With r2SCAN meta-GGA, we obtain for FeAgZn₄ in P4/mmm a distance to the convex hull of 41 meV atom⁻¹, an E_coh per atom of 2.23 eV per atom, a DOS(E_F) of 0.29 per eV per atom, an unenhanced Sommerfeld coefficient γ of 4.02 mJ/(mol K²) and a theoretical density of 8.36 g/cm^3.

With r2SCAN meta-GGA, we obtain for Y3Mg3PtGa2 in P-62m a distance to the convex hull of 0.0 meV atom⁻¹, an E_coh per atom of 3.93 eV per atom, a DOS(E_F) of 0.56 per eV per atom, an unenhanced Sommerfeld coefficient γ of 11.88 mJ/(mol K²), a theoretical density of 5.62 g/cm^3 and a formation energy with SOC of -0.724 eV per atom.

With r2SCAN meta-GGA, we obtain for La8PdPt5 in I-4 a distance to the convex hull of 16 meV atom⁻¹, an E_coh per atom of 5.62 eV per atom, a DOS(E_F) of 1.06 per eV per atom, an unenhanced Sommerfeld coefficient γ of 35.0 mJ/(mol K²), a theoretical density of 9.48 g/cm^3 and a formation energy with SOC of -1.027 eV per atom.

Calculations on Ba₆MgAg₂ in Immm with r2SCAN meta-GGA yield a distance to the convex hull of 3 meV atom⁻¹, an E_coh per atom of 2.32 eV per atom, a DOS(E_F) of 0.81 per eV per atom, an unenhanced Sommerfeld coefficient γ of 17.10 mJ/(mol K²) and a theoretical density of 4.26 g/cm^3.

Calculations on MnSnTe₂ in R3̄m with r²SCAN+rVV10 yield a distance to the convex hull of 54 meV atom⁻¹, an E_coh per atom of 3.36 eV per atom, a DOS(E_F) of 0.04 per eV per atom, an unenhanced Sommerfeld coefficient γ of 0.40 mJ/(mol K²), a theoretical density of 6.34 g/cm^3 and a formation energy with SOC of -0.360 eV per atom.

Calculations on ordered Hf₀.₇₅Zr₀.₂₅ in Imm2 with r2SCAN meta-GGA yield a distance to the convex hull of 18 meV atom⁻¹, an E_coh per atom of 6.19 eV per atom, a DOS(E_F) of 0.65 per eV per atom, an unenhanced Sommerfeld coefficient γ of 1.53 mJ/(mol K²), a theoretical density of 11.49 g/cm^3 and a formation energy with SOC of 0.005 eV per atom.

With r2SCAN meta-GGA, we obtain for Zn2TeO5 in C2/c a vibrational contribution to the entropy at 50 K of 11.2 J/(mol K), a vibrational contribution to the entropy at 100 K of 41.6 J/(mol K), a vibrational contribution to the entropy at 200 K of 105.6 J/(mol K), a vibrational contribution to the entropy at 298 K of 160.8 J/(mol K), a vibrational contribution to the entropy at 600 K of 280.0 J/(mol K) and a vibrational contribution to the entropy at 1000 K of 376.8 J/(mol K).

With r2SCAN meta-GGA, we obtain for Fe4Co8Ga3Si in R-3m a distance to the convex hull of 0.0 meV atom⁻¹, an E_coh per atom of 4.66 eV per atom, a DOS(E_F) of 0.23 per eV per atom, an unenhanced Sommerfeld coefficient γ of 8.6 mJ/(mol K²) and a theoretical density of 8.58 g/cm^3.

With r2SCAN meta-GGA, we obtain for Mg₃Bi in Pm3̄m a distance to the convex hull of 94 meV atom⁻¹, an E_coh per atom of 1.96 eV per atom, a DOS(E_F) of 0.37 per eV per atom, an unenhanced Sommerfeld coefficient γ of 3.48 mJ/(mol K²), a theoretical density of 4.88 g/cm^3 and a formation energy with SOC of -0.084 eV per atom.

Calculations on LiZr3Ir4 in I4/mmm with r2SCAN meta-GGA yield a distance to the convex hull of 31 meV atom⁻¹, an E_coh per atom of 6.70 eV per atom, a DOS(E_F) of 0.34 per eV per atom, an unenhanced Sommerfeld coefficient γ of 6.32 mJ/(mol K²), a theoretical density of 13.09 g/cm^3 and a formation energy with SOC of -0.792 eV per atom.

With r2SCAN meta-GGA, we obtain for Na₂AgP₂O₇ in C2/c a heat capacity at constant volume (50 K) of 42 J/(mol K), a heat capacity at constant volume (100 K) of 98 J/(mol K), a heat capacity at constant volume (200 K) of 168 J/(mol K), a heat capacity at constant volume (298 K) of 208 J/(mol K), a heat capacity at constant volume (600 K) of 264 J/(mol K) and a heat capacity at constant volume (1000 K) of 284 J/(mol K).

Calculations on Ti₂RhPtAl₂ in P6̄m2 with r2SCAN meta-GGA yield a distance to the convex hull of 48 meV atom⁻¹, an E_coh per atom of 5.51 eV per atom, a DOS(E_F) of 0.59 per eV per atom, an unenhanced Sommerfeld coefficient γ of 8.34 mJ/(mol K²), a theoretical density of 8.27 g/cm^3 and a formation energy with SOC of -0.894 eV per atom.